First-principles data

CdZnSe2 (space group I-42d)
functional: r²SCAN+rVV10
net magnetic moment: 0.00 μB/atom

CdAlSbTe (space group R3m)
functional: HSEsol
net magnetic moment: 0.00 μB/atom

Ag3Ru(NH3)6(CN)6·2H2O (space group P-1)
functional: r²SCAN+rVV10
net magnetic moment: 0.02 μB/atom

Hf3GaN (space group Cmcm)
functional: r²SCAN
net magnetic moment: 0.00 μB/atom

Ba3InNb2O9 (space group P-3m1)
functional: r²SCAN
net magnetic moment: 0.00 μB/atom

Eu2AmTaO6 (space group P21/c)
functional: r²SCAN
net magnetic moment: 2.00 μB/atom

CeIn2 (space group Cmmm)
functional: PBEsol+D3(BJ)
net magnetic moment: 0.00 μB/atom

MgCo2Al3 (space group P4/mmm), in the MgRu2Al3 lattice
functional: HSEsol
net magnetic moment: 0.29 μB/atom

K4Ni(N3)6·2H2O (space group P-1)
functional: r²SCAN
net magnetic moment: 0.00 μB/atom

NaCuPuTeSe2 (space group P21/m)
functional: r²SCAN+rVV10
net magnetic moment: 0.71 μB/atom

ZnInPS (space group R3m)
functional: HSE
net magnetic moment: 0.00 μB/atom

Ca4Al2Si2O11 (space group C2)
functional: r²SCAN+rVV10
net magnetic moment: 0.00 μB/atom

FeV3O8 (space group Cm)
functional: r²SCAN+U
net magnetic moment: 0.00 μB/atom

NbV3O8 (space group Cm)
functional: r²SCAN+U
net magnetic moment: 0.00 μB/atom

Ag(HF2)F3 (space group P-1)
functional: r²SCAN+rVV10
net magnetic moment: 0.00 μB/atom

Y3InO6 (space group Ia-3)
functional: r²SCAN+rVV10
net magnetic moment: 0.00 μB/atom

FeCo3 (space group Pmmn), under 5 GPa
functional: GGA-PBEsol
net magnetic moment: 0.96 μB/atom

LuInN2 (space group R-3m)
functional: r²SCAN+rVV10
net magnetic moment: 0.00 μB/atom

MnSb4O12 (space group P1)
functional: r²SCAN+U
net magnetic moment: 0.00 μB/atom

Fe4Co4PtNi (space group Amm2), -3% strain applied along the [001] axis
functional: GGA-PBEsol
net magnetic moment: 1.71 μB/atom

K4SnSe4 (space group Pnma)
functional: r²SCAN+rVV10
net magnetic moment: 0.00 μB/atom

Rb2FePu3O12 (space group C2/m)
functional: r²SCAN+U
net magnetic moment: 0.56 μB/atom

Tl2CrCl5 (space group P4/mmm)
functional: r²SCAN+U+rVV10
net magnetic moment: 0.00 μB/atom

Y5Sn2Bi2 (space group Cmce)
functional: r²SCAN+rVV10
net magnetic moment: 0.11 μB/atom